At the PBEsol level, Fr2Li2Hg2TeSe3 [C2, monoclinic] shows a unit cell volume of 590.3 Å³ and a number of formula units Z of 2.
At the TM level, Be4Se3S [Amm2, orthorhombic] shows a volume of the unit cell of 270.8 Å³ and a number of formula units Z of 2.
According to r2SCAN, Y2Ni2Hg [Cmmm, orthorhombic] has a unit cell volume of 199.2 Å³ and a number of formula units Z of 2.
According to LDA, RhCu7 [Fm-3m, cubic] has a unit cell volume of 360.9 Å³ and a number of formula units Z of 4.
According to PET-OMat-S (machine-learned potential), Sc2Ti2MoAl3 [I-4m2, tetragonal] has a unit cell volume of 280.3 Å³ and a number of formula units Z of 2.
At the vdW-DF-C09 level, SrMgPd2 [R-3m] shows a unit cell volume (hexagonal axes, Z = 3) of 267.7 Å³.
According to HSE06, MgFe2B2 [I4/mmm] (remark: not the ground state; doubtful) has a unit-cell volume of 105.9 Å³ and a number of atoms in the cell of 10.
According to MACE-MPA-0+D3(BJ) (machine-learned potential), C4H9NO4Se [Pc, monoclinic] has a unit cell volume of 386.6 Å³, a number of atoms in the cell of 38 and a volume per atom of 10.17 Å³.